DFT results

At the r²SCAN level, SrRuTaO6 (P312) shows a conventional cell volume (Z = 1) of 127.3 Å³ and a volume per atom of 14.14 Å³.

At the r²SCAN+U level, Fe2PbO4 (P6_322, hexagonal) shows a conventional cell volume (14 atoms) of 215.0 Å³.

At the r²SCAN level, GaLuO3 (P6_3/mmc, hexagonal) shows a conventional cell volume (Z = 2) of 119.1 Å³ and a volume per atom of 11.91 Å³.

According to PET-OMat-S (machine-learned potential), Pd8SiGe3 (I4mm, tetragonal) has a conventional cell volume (24 atoms) of 375.4 Å³.

At the HSE06 level, SnInSr (P6_3mc, hexagonal) shows a conventional cell volume (6 atoms) of 194.6 Å³.

According to SG4, Ag2In2S3Te (C2) has a conventional cell volume of 412.6 Å³ and a number of atoms in the cell of 16.

At the r²SCAN level, Al3InSb4 (R3m, rhombohedral) shows a conventional cell volume (hexagonal axes) of 739.8 Å³ and a number of atoms in the cell of 24.

According to PET-OMAD-S (machine-learned potential), Al2InSrSb (P3m1, trigonal) has a conventional cell volume (5 atoms) of 137.0 Å³ and a volume per atom of 27.40 Å³.